Within MACE-MPA-0 (machine-learned potential), monoclinic LiYBaSe₃ (space group P2₁/m) is found to have a volume of the unit cell of 340.4 Å³ and a number of formula units Z of 2.
HfMoSn (space group I4/mmm) was studied in BLYP, where its conventional cell volume (Z = 4) equals 266.3 Å³.
Within HSE06, rhombohedral Be₂Sr₂BaO₃Te₂ (space group R32) is found to have a unit cell volume (hexagonal axes, Z = 3) of 709.8 Å³.
Within r²SCAN, orthorhombic V₂TiC₂ (space group Immm) is found to have a volume of the unit cell of 110.5 Å³, a number of formula units Z of 2 and a volume per atom of 11.05 Å³.
Within RPBE, monoclinic Pb₄B₂O₁₀S (space group P2₁/c) is found to have a conventional cell volume (68 atoms) of 1146 Å³.
Within r²SCAN, Mg2SiGeAs4 (space group I-4) is found to have a cell volume of 384.3 Å³ and a number of formula units Z of 2.
Within GGA-PBE, double perovskite ZrMgLa₂O₆ is found to have a unit-cell volume of 270.6 Å³ and a number of atoms in the cell of 20.
Within GGA-PBEsol, orthorhombic TiZr₂HfO₈ (space group Amm2) is found to have a unit cell volume of 256.9 Å³ and a number of atoms in the cell of 24.
Within vdW-DF-C09, tetragonal PtCu₂Ni (space group P4/mmm) is found to have a unit cell volume of 48.55 Å³, a number of formula units Z of 1 and a volume per atom of 12.14 Å³.
Within MACE-MPA-0 (machine-learned potential), Co2NiCu (space group Imm2) is found to have a cell volume (8 atoms) of 89.41 Å³.
cubic Pt₇Co (space group Fm3̄m) was studied in LDA, where its unit-cell volume (32 atoms) equals 460.4 Å³ and its volume per atom equals 14.39 Å³.
Within HSE06, orthorhombic GaAu₂MgCa (space group F222) is found to have a unit cell volume (20 atoms) of 429.5 Å³ and a volume per atom of 21.48 Å³.